At the HSE06 + spin-orbit coupling level, GaAs/AlAs$_{0.0625}$P$_{0.75}$Sb$_{0.1875}$, strained to GaAs (001) shows an E$_{v}$(first layer) - E$_{v}$(second layer) of 0.425 eV, a theoretical E$_{g}$(first layer) of 1.304 eV and a theoretical E$_{g}$(second layer) of 1.536 eV.
According to r²SCAN, AuInS in P2$_{1}$/c has a convex hull distance ΔE$_{hull}$ of 42 meV per atom, a cohesion energy of 3.37 eV/atom, a volumetric mass density of 8.22 g cm⁻³ and an energy of formation including the spin-orbit interaction of -0.448 eV/atom.
At the r²SCAN level, TiMo7 in P4/mmm shows a shear modulus of 108 GPa and a tensile modulus of 284 GPa.
According to HSE, ThPu$_{2}$O$_{6}$ in P-3m1 has a theoretical E$_{g}$ of 2.25 eV.